Calculated properties

With r2SCAN meta-GGA, we obtain for ScNi2Zn (P4/mmm) a formation energy of -0.4 eV/atom.

With PET-OMat-S (machine-learned potential), we obtain for Pt8Ga (I4/mmm) a shear modulus (Hill average) of 45.38 GPa, a Young's modulus (Hill average) of 127.7 GPa, an elastic constant C11 of 306.7 GPa, an elastic constant C12 of 167.8 GPa, an elastic constant C13 of 212.7 GPa and an elastic constant C33 of 257.0 GPa.

With r2SCAN with spin–orbit coupling, we obtain for holes in NaGe2N3 (Cmc21) a Seebeck coefficient at 300 K (doping 1e+18 per cm³) of 742 μV/K, a Seebeck coefficient at 300 K (doping 1e+19 per cm³) of 544 μV/K, a Seebeck coefficient at 300 K (doping 1e+20 per cm³) of 346 μV/K and a Seebeck coefficient at 300 K (doping 1e+21 per cm³) of 158 μV/K.

With r2SCAN shifted to the HSE06 gap, we obtain for K2SiN2 (Ibam) a refractive index at long wavelengths of 1.87, an electronic permittivity of 3.49, a refractive index at 589 nm of 1.91, a birefringence at long wavelengths of 0.065, a birefringence at 589 nm of 0.070 and a Abbe number of 28.

Calculations on Ag3(SO4)F (P-43m) with r2SCAN meta-GGA yield an elastic constant (C11) of 81.1 GPa, an elastic constant (C12) of 70.5 GPa and an elastic constant (C44) of 9.0 GPa.

Calculations on Sr2Ru2GeN (Immm) with r2SCAN meta-GGA yield an interband ε2 (0.5 eV) of 14, an interband ε2 (0.75 eV) of 7.2, an interband ε2 (1 eV) of 10, an interband ε2 (1.25 eV) of 14, an interband ε2 (1.5 eV) of 11 and an interband ε2 (2 eV) of 11.

With r2SCAN+rVV10 with HSE06 band edges, we obtain for an Ag monovacancy in BaYAgSe3 (Cmcm) (in the growth that favours it most) a formation energy with Fermi level at valence band top (charge 0) of 0.92 eV and a formation energy with Fermi level at valence band top (charge -1) of 0.95 eV.

With r2SCAN meta-GGA, we obtain for Na2HfSi2O7 (P-1) an elastic constant (C24) of 1.5 GPa, an elastic constant (C25) of 8.5 GPa, an elastic constant (C26) of 11.0 GPa, an elastic constant (C34) of -14.8 GPa, an elastic constant (C35) of 13.3 GPa and an elastic constant (C36) of 11.3 GPa.

With r2SCAN with spin–orbit coupling, we obtain for MnPd2Sn4 (R-3m) a magnetic anisotropy constant of -0.39 MJ/m³ and a magnetic anisotropy energy of -0.37 meV per magnetic atom.

With r2SCAN meta-GGA, we obtain for Rh7Pd (Fm-3m) a mean Bader charge (Rh) of 0.01 e and a mean Bader charge (Pd) of -0.04 e.

With HSE06 hybrid DFT, we obtain for K2UGeO6 (P4_2/m) an electronic permittivity of 3.04, a refractive index of 1.74, a birefringence of 0.012, a reflectance below the gap of 0.074 and an electronic polarisability of 15.7 Å³ per formula unit.

Calculations on an O monovacancy in LaZnSbO (P4/nmm) (in the growth that favours it most) with r2SCAN with HSE06 band edges (remark: further charges may be stable) yield a formation energy with Fermi level in mid gap of 1.30 eV.

Calculations on TlSbP2S6 (P2_1) with derived from AMSET without the carriers' screening of phonons (r2SCAN's bands fitted to HSE06's, with spin-orbit coupling), and from the phonons' Boltzmann equation (r2SCAN+rVV10) yield a peak figure of merit with electrons at 300 K for the calculated lattice of 0.075.

Calculations on Sc6IrTe2 (P-62m) with r2SCAN meta-GGA yield a states at the Fermi level of 0.93 per eV per atom.

Calculations on 1L-ZrSSe/1L-HfSe2 with r2SCAN+rVV10 with HSE06 band edges yield an electron barrier from the lower sheet into the upper of -0.189 eV.

With r2SCAN meta-GGA, we obtain for Sr3Al2ZrO8 (P-3m1) an energy above hull of 71 meV/atom, a cohesive energy of 6.24 eV/atom and a density of 4.56 g/cm³.

Calculations on Ca2Ir3ZnAl4 (P-4m2) with r2SCAN meta-GGA yield a mean Bader basin volume (Ca) of 13.3 Å³, a mean Bader basin volume (Ir) of 35.1 Å³, a mean Bader basin volume (Zn) of 18.6 Å³ and a mean Bader basin volume (Al) of 7.8 Å³.

Calculations on C11H12Cl2N2OS2 (P-1) with r2SCAN+rVV10 yield an electron density of states mass of 8.5 m_e, an effective density of conduction states at 300 K of 6.3e+20 per cm³, a distance to the next conduction band of 0.00 eV, a hole mass of 7.4 m_e, a hole density of states mass of 5.5 m_e and an effective density of valence states at 300 K of 3.2e+20 per cm³.

Calculations on a (001)-oriented CeB2O4Cl surface (P-1) (Cl-terminated, with Ce beneath, from the bulk band edges) with HSE06 hybrid DFT yield a surface ionization energy of 7.6 eV.

Calculations on dysprosium oxysulfate (C2/c) with r2SCAN meta-GGA yield a rms displacement at 298 K (Dy, a) of 0.074 Å, a rms displacement at 298 K (Dy, b) of 0.066 Å, a rms displacement at 298 K (Dy, c) of 0.067 Å, a rms displacement at 298 K (S, a) of 0.072 Å, a rms displacement at 298 K (S, b) of 0.065 Å and a rms displacement at 298 K (S, c) of 0.069 Å.

Calculations on C4H4N2 (P21/c) with r2SCAN+rVV10 shifted to the HSE06 gap yield a refractive index at long wavelengths of 1.73, an electronic permittivity of 3.00, a refractive index at 589 nm of 1.77, a birefringence at long wavelengths of 0.279, a birefringence at 589 nm of 0.302 and a Abbe number of 29.

With r2SCAN with spin–orbit coupling, we obtain for holes in Sr2Zn3O5 (Immm) (remark: The undoped crystal's own electrons and holes change the coefficient by 10 μV/K or more up to 10¹⁸ per cm³ at 900 K, and the second set's often at heavier doping and lower temperature too. Those values hang on the gap, and on giving electrons and holes the same relaxation time. r2SCAN usually makes a gap too narrow. HSE06 gives these bands a gap of 2.01 eV) a Seebeck coefficient at 300 K (doping 1e+18 per cm³) of 636 μV/K, a Seebeck coefficient at 300 K (doping 1e+19 per cm³) of 438 μV/K, a Seebeck coefficient at 300 K (doping 1e+20 per cm³) of 240 μV/K and a Seebeck coefficient at 300 K (doping 1e+21 per cm³) of 61 μV/K.

Calculations on p-type carriers in zircon-type thulium vanadate with HSE06 hybrid DFT yield a Seebeck coefficient at 300 K (doping 1e+18 per cm³) of 705 μV/K, a Seebeck coefficient at 300 K (doping 1e+19 per cm³) of 507 μV/K, a Seebeck coefficient at 300 K (doping 1e+20 per cm³) of 310 μV/K and a Seebeck coefficient at 300 K (doping 1e+21 per cm³) of 132 μV/K.

Calculations on Ba2ScTaO6 (P4/mmm) with DFT (PBEsol) yield a lattice constant a of 4.085 Å, a lattice constant c of 8.278 Å, a density of 7.172 g/cm³, a mean distance to the nearest neighbour of 2.163 Å, a shortest distance from O to its first shell of neighbours of 1.949 Å and a longest distance from O to its first shell of neighbours of 2.190 Å.